Computed values

HSE06 gives an O–Re defect pair (O_S–Re_W) in 2H-tungsten disulfide (space group P63/mmc, #194) (remark: at or just beyond a band edge in HSE06) a charge-state transition level (0/-) referenced to the VBM of 1.52 eV and a charge-state transition level (0/-) under the CBM of -0.01 eV.
r2SCAN predicts that FeRh2Cu (space group P4/mmm, #123) has a K0 of 210 GPa.
EV93 gives LiLa2AgO2Te2 (space group P-4m2, #115) a directionally averaged hole effective mass (harmonic mean) of 0.478 m_e.
r2SCAN gives IrCu3Zn (space group P21/m) a plasma energy of 4.52 eV, an rms electron group velocity at EF of 5.02 ×10⁵ m/s, a resistivity–mean free path product (ρλ) of 12.7 ×10⁻¹⁶ Ω m², a lowest Drude plasma frequency of 4.29 eV, a largest principal value of ωp of 4.80 eV and a resistivity × MFP along the best axis of 11.7 ×10⁻¹⁶ Ω m².
r²SCAN+rVV10 gives the (001) face of C9H11Cu2N15 (space group P-1, #2) (terminated by HN over N) an occupied surface-state energy relative to the VBM of 0.26 eV and an azimuthally averaged tensile surface stress of -0.1 N/m.
LDA (VWN) predicts that Rb2InLuS4 (space group P2/m, #10) (with the lattice vectors of Rb2InScS4) has a calculated lowest direct band-gap energy E_dir of 1.384 eV.
r²SCAN+U predicts that Mg3MnO4 (space group Pmmm, #47) (absolute temperature 600 K) has a phonon frequency below which 50% of the heat is carried for a grain size of 100 nm of 151 1/cm and a phonon frequency below which 90% of the heat is carried for a grain size of 100 nm of 389 1/cm.
HSE06 gives the S self-interstitial in alpha-terbium(III) sulfide (remark: 4f levels left out) a charge-state transition level (2+/0) referenced to the VBM of 0.75 eV and a charge-state transition level (2+/0) under the CBM of 0.58 eV.
r2SCAN gives Ni2AgRu4 (space group Imm2) a volume of 13 Å^3/atom.
r2SCAN predicts that PbCdSe2 (space group Pmc21, #26) has an electron effective mass of 0.47 m_e.
r²SCAN+rVV10 gives C13H18BrNO (space group P21, #4) an abs(CQ) for N of 5.01 MHz, a highest NQR transition frequency for N of 3.77 MHz, a bromine electric field gradient (Vzz) of 73.5 ×10²¹ V/m², an EFG asymmetry parameter η at the Br site of 0.09, an abs(CQ) for Br of 548 MHz and a highest NQR transition frequency for Br of 275 MHz.
r²SCAN+rVV10 gives tetragonal NbP(101) deposited on orthorhombic BiInO3(010) a shortest interfacial contact distance of 1.68 Å and a potential step due to the interface dipole of 0.47 eV.
r2SCAN predicts that barium magnesium carbonate (space group R-3m, #166) has an elastic stiffness constant C11 of 204 GPa, an elastic stiffness constant C12 of 66.2 GPa, an elastic stiffness constant C13 of 43.1 GPa, an elastic stiffness constant C33 of 89.0 GPa, an elastic stiffness constant C44 of 18.9 GPa and an elastic stiffness constant C14 of 9.1 GPa.
r²SCAN + SOC gives cesium copper trichloride (space group P6122, #178) a Cu orbital moment for magnetization along the c axis of 0.037 μ_B and an orbital magnetic moment of copper with spins along the a axis of 0.043 μ_B.
r2SCAN predicts that Y3InO (space group P4/nmm, #129) has a plasma energy of 1.82 eV, an rms electron group velocity at EF of 3.06 ×10⁵ m/s, a resistivity–mean free path product (ρλ) of 49.7 ×10⁻¹⁶ Ω m², a lowest Drude plasma frequency of 1.66 eV, a largest principal value of ωp of 1.89 eV and a resistivity × MFP along the best axis of 45.5 ×10⁻¹⁶ Ω m².
r²SCAN+D3(BJ) predicts that SnSi5C6 (space group P-4m2) has a volume of 11 Å^3/atom.